Calculated properties

We ran BEEF-vdW on Mn2Fe3 (C2/m) (remark: another spin order may be lower) and found that its net magnetic moment is 3.63 μB/formula unit.
We ran r2SCAN meta-GGA on YAu2Sn (Fm-3m, #225) and found that its total magnetic moment per formula unit is 0.00 μB.
When ScNiPdPt (Pmmm) is calculated with r2SCAN meta-GGA, the net moment is 0.55 μB per formula unit.
We ran r2SCAN meta-GGA on ZrRhBi (F-43m, #216) and found that its total magnetic moment is 0.00 μB per formula unit.
We ran DFT-LDA on Li2UN2 (P-3m1) (remark: other calculations of this phase find no net moment) and found that its total spin moment is 1.38 μB/formula unit.
We ran HSE06 hybrid DFT on Ca3PbO4 (Pm-3m, #221) and found that its magnetic moment per formula unit is 0.00 μB.
When Na3LuSi2O7 (P6_3/m, #176) is calculated with r2SCAN meta-GGA, the net magnetic moment is 0.00 μB/formula unit.
When Co3Pd4 (R-3m, #166) is calculated with DFT (PBEsol) (remark: the magnetic order is undecided), the total spin moment per formula unit is 6.2 μB.
When Ni2Au (C2/m) is calculated with DFT (PBEsol) (remark: another spin order may be lower), the total magnetic moment is 1.07 μB per formula unit.
When ReNiGe (F-43m, #216) is calculated with rSCAN (remark: another spin order may be lower), the magnetic moment per formula unit is 2.76 μB.
We ran r2SCAN meta-GGA on Rb2CdSnTe4 (I-42m, #121) and found that its magnetic moment is 0.00 μB/formula unit.
When ThFeCo4 (P-6m2) is calculated with r2SCAN meta-GGA, the total magnetic moment per formula unit is 8.32 μB.
We ran r2SCAN meta-GGA on MgCu2-type ScAl2 and found that its total magnetic moment is 0.00 μB/formula unit.
When Sr3Sn4Se7 (P21/c) is calculated with r2SCAN+rVV10, the magnetic moment is 0.00 μB per formula unit.
We ran DFT (PBEsol) on Mn2IrCo2PdGa2 (Fmm2, #42) (remark: another spin order may be lower) and found that its magnetic moment per formula unit is 9.11 μB.
We ran r2SCAN+rVV10 on AuGaTiS4 (P-1, #2) and found that its magnetic moment is 0.00 μB per formula unit.
When CsLa7Al4Si4As2Te2 (R-3m, #166) is calculated with r2SCAN+rVV10, the total spin moment per formula unit is 0.00 μB.
When Ba2ZnSe3 (Pnma, #62) is calculated with r2SCAN meta-GGA, the net magnetic moment is 0.00 μB per formula unit.
We ran r2SCAN+rVV10 on V2Au3P3 (P-62m) (remark: the magnetic order is undecided) and found that its net moment is 0.00 μB per formula unit.
We ran DFT (PBEsol) on Fe5Ge (P-3m1, #164) and found that its magnetic moment per formula unit is 9.88 μB.
When Cd(C6H6PO2)Cl·H2O (C2/c) is calculated with r2SCAN+rVV10, the total spin moment is 0.00 μB/formula unit.
When fluorite-type ErH2 is calculated with r2SCAN meta-GGA (remark: other calculations of this phase find no net moment), the net magnetic moment per formula unit is 2.59 μB.
We ran r2SCAN+rVV10 on LiTi3Se6 (P-3m1, #164) and found that its total spin moment is 0.88 μB per formula unit.
We ran DFT (PBEsol) on MnCo3Al2 (P4/mmm) (remark: other calculations of this phase find no net moment) and found that its magnetic moment is 4.16 μB per formula unit.
When Y3Si4 (Cmcm, #63) is calculated with r2SCAN+rVV10, the total magnetic moment is 0.00 μB/formula unit.
We ran DFT (PBEsol) on TmAgTe2 (R-3m, #166) (remark: other calculations of this phase find no net moment) and found that its net magnetic moment per formula unit is 1.60 μB.
When CuMnTeO6 (Pc, #7) is calculated with r2SCAN meta-GGA, the magnetic moment per formula unit is 2.00 μB.
We ran DFT (PBEsol) on Mn6ZnGe (P-6m2, #187) (remark: another spin order may be lower) and found that its magnetic moment per formula unit is 6.07 μB.
When FeMnPtPd2Ni3 (Pm, #6) is calculated with optB86b-vdW (remark: another spin order may be lower), the magnetic moment is 9.42 μB/formula unit.
When α-GeTe is calculated with HSEsol, the total spin moment is 0.00 μB per formula unit.
When NiHfF6 (R-3, #148) is calculated with r2SCAN+U, the net moment is 0.00 μB per formula unit.
When Re4OsC2 (P6_3/mmc, #194) is calculated with r2SCAN meta-GGA, the total spin moment is 0.00 μB per formula unit.